DFT results

With r²SCAN, we obtain for hexagonal Pd₆Ge₂P [P-6, hexagonal] a net magnetic moment μ of 0.00 Bohr magnetons per atom.

With r²SCAN, we obtain for tetragonal Sn₂Th₃N [P4/mbm, tetragonal] a net magnetic moment μ of 0.00 Bohr magnetons per atom.

Calculations on rhombohedral VCr₃O₆ [R-3, rhombohedral] with r2SCAN+U yield a net magnetic moment μ of 0.00 Bohr magnetons per atom.

Calculations on monoclinic Th₃Cs₄O₈ [C2/m, monoclinic] with r²SCAN yield a net magnetic moment μ of 0.00 Bohr magnetons per atom.

Calculations on orthorhombic HgBaO₂ [Pnnm, orthorhombic] with r2SCAN+rVV10 yield a net magnetic moment μ of 0.00 Bohr magnetons per atom.

Calculations on TiNbC2 [R-3m] with r²SCAN yield a net magnetic moment μ of 0.00 Bohr magnetons per atom.

With PBE, we obtain for PrNiGe [I41md] (remark: 4f moments left out) a net magnetic moment μ of 0.00 Bohr magnetons per atom.

Calculations on cubic AcNiO₃ [Pm-3m, cubic] with r²SCAN yield a net magnetic moment μ of 0.20 Bohr magnetons per atom.

With r2SCAN+rVV10, we obtain for chalcopyrite CuBS₂ a net magnetic moment μ of 0.00 Bohr magnetons per atom.

Calculations on cubic MgBa₃S₄ [I-43m, cubic] with PBE yield a net magnetic moment μ of 0.00 Bohr magnetons per atom.

Calculations on trigonal Ti₃Al₂S₆Br₆ [P-31m, trigonal] with r2SCAN+rVV10 yield a net magnetic moment μ of 0.00 Bohr magnetons per atom.

With r²SCAN, we obtain for SrAcPt2Sb2 [P-3m1] a net magnetic moment μ of 0.00 Bohr magnetons per atom.

Calculations on orthorhombic SnAl₂O₅ [Cmcm, orthorhombic] with r²SCAN yield a net magnetic moment μ of 0.00 Bohr magnetons per atom.

Calculations on chalcopyrite silver aluminium sulfide with r2SCAN+D4 yield a net magnetic moment μ of 0.00 Bohr magnetons per atom.

Calculations on calcite calcium carbonate with r²SCAN yield a net magnetic moment μ of 0.00 Bohr magnetons per atom.

Calculations on triclinic Cd₂Rb₁₀O₇ [P-1, triclinic] with r²SCAN yield a net magnetic moment μ of 0.00 Bohr magnetons per atom.

Calculations on rhombohedral ZrYSe₂ [R-3m, rhombohedral] with r²SCAN yield a net magnetic moment μ of 0.00 Bohr magnetons per atom.

With r²SCAN, we obtain for monoclinic Ni₅Ag₆O₈ [P2/m, monoclinic] (remark: the magnetic order is undecided) a net magnetic moment μ of 0.08 Bohr magnetons per atom.

Calculations on tetragonal Bi₃TlO₄Br₂ [P4/mmm, tetragonal] with r2SCAN+rVV10 yield a net magnetic moment μ of 0.00 Bohr magnetons per atom.

With PBE, we obtain for KAu3Sn3 [Pmmn] a net magnetic moment μ of 0.00 Bohr magnetons per atom.

With r²SCAN, we obtain for hexagonal CoCeSi [P-62m, hexagonal] a net magnetic moment μ of 0.00 Bohr magnetons per atom.

Calculations on monoclinic Al₂Fe₃Ag₅O₁₀ [Pm, monoclinic] with r²SCAN yield a net magnetic moment μ of 0.00 Bohr magnetons per atom.

With r2SCAN+rVV10, we obtain for tetragonal Tl₃NaSe₄ [I422, tetragonal] a net magnetic moment μ of 0.00 Bohr magnetons per atom.

Calculations on tetragonal gallium orthoarsenate [I-4, tetragonal] with r²SCAN yield a net magnetic moment μ of 0.00 Bohr magnetons per atom.

With PBEsol, we obtain for AlB2-type ZrB2 [P6/mmm] a net magnetic moment μ of 0.00 Bohr magnetons per atom.

Calculations on monoclinic Y₂(OH)₂F₄·3H₂O [C2/m, monoclinic] with r2SCAN+rVV10 yield a net magnetic moment μ of 0.00 Bohr magnetons per atom.

With revPBE, we obtain for trigonal Cu₃CdO₄ [P3m1, trigonal] a net magnetic moment μ of 0.17 Bohr magnetons per atom.

With r²SCAN, we obtain for Sc3GaN [Pm-3m] a net magnetic moment μ of 0.00 Bohr magnetons per atom.

Calculations on cubic Ir₆Dy₅Sb₆ [Im-3m, cubic] with PBE (remark: 4f moments left out) yield a net magnetic moment μ of 0.00 Bohr magnetons per atom.

With r2SCAN+rVV10, we obtain for orthorhombic SnGa₂S₅ [Imm2, orthorhombic] a net magnetic moment μ of 0.00 Bohr magnetons per atom.

With PBE, we obtain for cubic NiTi₆Te [Pm-3, cubic] a net magnetic moment μ of 0.00 Bohr magnetons per atom.

Calculations on rhombohedral WTiBa₃O₈ [R3m, rhombohedral] with r²SCAN yield a net magnetic moment μ of 0.00 Bohr magnetons per atom.